Calculated properties

Rb2VCl4 [I4/mmm] by r2SCAN+U+rVV10 => absolute value of eQV_zz/h at the vanadium nucleus 1.57 MHz, highest pure quadrupole resonance frequency of vanadium 0.336 MHz
L12 ThRh3 (100)/tetragonal TiAl3 (001) by r2SCAN+rVV10 => work of separation (WoS) 5.37 J/m^2, minimum interfacial distance 2.39 Å, contact potential difference Φ(ThRh3) − Φ(TiAl3) 0.559 eV
Ti3O [R-3c] by r2SCAN => rigidity modulus 68 GPa, E-modulus 179 GPa
Cd2As3I [C2/c] by r2SCAN+rVV10 => rigidity modulus 22.8 GPa, E-modulus 58.5 GPa, Poisson ratio (ν) 0.28, density 6.00 g/cm^3, incompressibility K 44.3 GPa, universal anisotropy index (5G_V/GR + KV/KR − 6) 0.28